Computed values

r2SCAN run on tetragonal Na2MnI5Br (space group I4mm) finished: unit cell volume = 705.0 Å³, number of atoms in the cell = 18